{"compound": "orthorhombic Ga₅P₃Te₃", "space_group": "Pmm2", "system": "T/K = 600", "method": "r2SCAN+rVV10", "lattice thermal conductivity [W/(m K)]": 3.5, "isotopically pure lattice thermal conductivity [W/(m K)]": 3.5, "lattice thermal conductivity in 100 nm grains [W/(m K)]": 2.6, "lattice thermal diffusivity [mm²/s]": 2.1, "isochoric heat capacity [MJ/(m³ K)]": 1.65, "heat capacity weighted anharmonic linewidth percent of frequency": 1.7}
{"compound": "tetragonal Ca₄SiP₄", "space_group": "P4₂/nmc", "system": "T/K = 300", "method": "r2SCAN", "lattice thermal conductivity (a) [W/(m K)]": 5.1, "lattice thermal conductivity (b) [W/(m K)]": 5.1, "lattice thermal conductivity (c) [W/(m K)]": 4.0}